| formula | space group | case | theory | remark | result |
|---|---|---|---|---|---|
| ScSnTe | P4/nmm, tetragonal | +1% isotropic strain within the (001) plane | DFT-r2SCAN | without LO-TO splitting | highest Γ-point phonon frequency 185 1/cm |
| Cd<sub>2</sub>ZnTe<sub>2</sub>Se | Cmc2<sub>1</sub>, orthorhombic | - | DFT-r2SCAN | - | volumetric mass density 5.66 g/cc; energy above the convex hull of competing phases 32 meV/atom; cohesive energy per atom 2.41 eV per atom |
| CsSeCN | Pnma, orthorhombic | - | r2SCAN+rVV10 | - | elastic constant C<sub>44</sub> 4.2 GPa; elastic constant C<sub>55</sub> 10.0 GPa; elastic constant C<sub>66</sub> 4.5 GPa |
| P63mc AlN(11-20) on Pnma LaCrO3(110) | - | - | r2SCAN+rVV10 with HSE06 band edges | - | valence band offset E<sub>v</sub>(AlN) − E<sub>v</sub>(LaCrO<sub>3</sub>) 0.50 eV; conduction band offset E<sub>c</sub>(AlN) − E<sub>c</sub>(LaCrO<sub>3</sub>) 1.74 eV |